DFT results

Within r²SCAN, CaGeSi (C2/m) is found to have a reflectivity at 450 nm of 50 %, a reflectivity at 550 nm of 45 %, a reflectivity at 633 nm of 42 % and a reflectivity at 650 nm of 42 %.
Cr8Ga4CN3 (P63/mmc) (double counting: fixed, bands: pbesol, kelvin: 600) was studied in PBEsol+DMFT at 600 K with a fixed double counting, where its magnetic-ion share of the DMFT DOS at the gap edge where that share is smaller (0 if gapless or if a wide band sets the gap) equals 0.00 %.